Calculated properties

[DFT-PBEsol] orthorhombic Pb3O4 (Pbam), +1.5% uniaxial strain parallel to [010]: static permittivity = 28 [experimental value: unstrained Pb3O4 (P42/mbc): static permittivity = 17.8]
[DFT-r2SCAN] orthorhombic Lu2S3 (Pnma), -1% uniaxial strain parallel to [001]: mean electron mass = 0.43 electron masses
[DFT-HSE06] tetragonal VGa3 (100) surface (I4/mmm), thickness t = 5.5 Å (remark: doubtful: the cell may not be fully relaxed): work function = 4.5 eV
[DFT-r2SCAN] Sr2BiMnS5 (Cmc21), at 300 K: frequency below which heat is carried in 100 nm grains (50%) = 41 cm-1, frequency below which heat is carried in 100 nm grains (90%) = 124 cm-1
[r²SCAN+U] monoclinic Al2V4O9 (C2/c): energy above hull = 30 meV/atom, density = 4.63 g/cm³
[DFT-r2SCAN] Y2AgO2 (I4/mmm) (remark: metallic, and in good metals electrons carry most of the heat): bulk over shear modulus = 2.27, longitudinal sound speed = 4.77 km/s, transverse sound speed = 2.51 km/s, mean sound speed = 2.81 km/s, Debye temperature = 318 K, minimum lattice thermal conductivity = 0.79 W/(m K)
[r²SCAN+rVV10] Cs2CaTe2 (Ibam): quadrupole coupling size (Ca) = 1.40 MHz, highest NQR line (Ca) = 0.298 MHz, field gradient Vzz (Te) = 1.35 ×10²¹ V/m², field gradient's asymmetry (Te) = 0.46
[DFT-r2SCAN] cubic Y2(CO3)3 (I213): energy above hull = 0.0 meV/atom, cohesive energy = 6.48 eV/atom, density = 3.13 g/cm³
[DFT (LDA)] monoclinic RbTlS5 (Cm), neutral thallium vacancy, 28-atom simulation cell, with respect to the elemental phases (remark: doubtful: it includes the strain energy of another functional's geometry): defect formation energy = 1.2 eV
[MN12-SX] monoclinic RuPSe (P21/c), +2.25% equibiaxial strain in (001), other strain components zero: calculated band gap = 1.0 eV
[DFT-r2SCAN] tetragonal SiGe7 (P-4m2): energy of formation = 0.0 eV per atom
[EAM (force field)] orthorhombic Ta11W (Cmmm), +3% biaxial strain parallel to (001): volume = 18 Å³ per atom
[DFT-r2SCAN] tetragonal TiS2 (I41/amd), rhenium substitutional on titanium, sublattice concentration 1/8 (remark: doubtful: the moment doesn't fit the electron count, so bands are partly filled on this k-mesh): net spin moment of the cell = 2.222 μB, largest spin moment on one atom = 1.309 μB
[DFT-HSE06] CoBPO4(OH)2 (P3121): calculated least direct gap = 5.07 eV
[r²SCAN+rVV10] MnRu2Se5 (Cmc21): energy of formation = -0.6 eV per atom
[r²SCAN+D3(BJ)] monoclinic SbVS4 (C2/m), nanosheet, thickness of 2 layers: net moment = 0.3 μB per atom
[DFT-r2SCAN] Ti4C2BiSb (P-6m2): wavelength (dip in reflectance) = 480 nm, reflectance (dip in reflectance) = 41 %
[r²SCAN+rVV10] MnZrSe4 (C2/m): mean phonon frequency (Mn) = 193 cm-1, mean phonon frequency (Zr) = 136 cm-1, mean phonon frequency (Se) = 140 cm-1
[DFT-r2SCAN] orthorhombic TiNb2Ir5 (Pbam): unscreened plasma energy of free electrons = 3.42 eV, least unscreened plasma energy over polarisations = 2.80 eV, lowest plasmon = 13.68 eV, sunlight absorbed by an opaque piece = 40 %, daylight through a 10 nm film = 13 %, width of hyperbolic range = 0.00 eV
[DFT-r2SCAN] monoclinic Li5PaO5 (C2/m): nearest neighbours (Li–O) = 1.90 Å, nearest neighbours (Pa–O) = 2.12 Å
[DFT-r2SCAN] Hf2Pt2Sn (P4/mbm): mean Bader charge (Hf) = 1.84 e, mean Bader charge (Pt) = -1.78 e, mean Bader charge (Sn) = -0.11 e
[r²SCANh] half-Heusler TiRhSb (F-43m): volume = 19 Å³ per atom
[HSE06+SOC] tetragonal Ru2Si3: undoped Seebeck coefficient (600 K) = 430 μV/K, undoped Seebeck coefficient (900 K) = 272 μV/K
[DFT-r2SCAN] orthorhombic Cs2AgPtO4 (Amm2): distance to the next valence band of its spin = 0.20 eV